* Ce₂H₂IBr₃ (P3m1): r²SCAN+rVV10 conventional cell volume 205.6 Å³, number of atoms in the cell 8